First-principles data

Zn0.75Cd0.25Se0.4375Te0.5625/InP on InP(110) by HSE06 + spin-orbit coupling → hole barrier from the first layer into the second 0.215 eV, calculated first layer's gap 1.643 eV, calculated second layer's gap 1.384 eV
interface of aluminum antimonide with cadmium selenide (substrate: GaSb(110)) by HSE06 + spin-orbit coupling → hole barrier from the first layer into the second 1.234 eV, calculated first layer's gap 1.433 eV, calculated second layer's gap 1.389 eV
interface of La0.5Y0.5Al0.25Sc0.75O3 with Sr0.5Ca0.5Hf0.25Ti0.75O3 (substrate: CaZrO3(001)) by a dielectric-dependent hybrid + spin-orbit coupling → hole barrier from the first layer into the second 0.000109 eV, calculated first layer's gap 6.34 eV, calculated second layer's gap 3.84 eV